PBEsol predicts that Heusler TiRu<sub>2</sub>Sn has a lowest optical phonon at the zone centre (negative if imaginary) of 212.3 cm⁻¹, a mean linear thermal expansion coefficient at 300 K of 7.137 10⁻⁶/K, a mean Grüneisen parameter at 300 K of 1.916, a heat capacity at constant pressure at 300 K of 93.92 J/(mol K) and an entropy at 298.15 K of 115.72 J/(mol K).
r²SCAN predicts that YO<sub>2</sub> in C2/m has a lowest optical phonon at the zone centre (negative if imaginary) of 139.0 cm⁻¹, a mean linear thermal expansion coefficient at 300 K of 6.064 10⁻⁶/K, a mean Grüneisen parameter at 300 K of 1.057, a heat capacity at constant pressure at 300 K of 59.19 J/(mol K) and an entropy at 298.15 K of 57.60 J/(mol K).
PBEsol gives Ba<sub>2</sub>ScZrO<sub>6</sub> in Fm-3m a lowest optical phonon at the zone centre (negative if imaginary) of 36.22 cm⁻¹, a mean linear thermal expansion coefficient at 300 K of 7.232 10⁻⁶/K, a mean Grüneisen parameter at 300 K of 1.233, a heat capacity at constant pressure at 300 K of 219.1 J/(mol K) and an entropy at 298.15 K of 273.7 J/(mol K).
r²SCAN gives SnPtGe in F-43m a lowest optical phonon at the zone centre (negative if imaginary) of 135.3 cm⁻¹, a mean linear thermal expansion coefficient at 300 K of 11.83 10⁻⁶/K, a mean Grüneisen parameter at 300 K of 2.096, a heat capacity at constant pressure at 300 K of 74.85 J/(mol K) and an entropy at 298.15 K of 124.98 J/(mol K).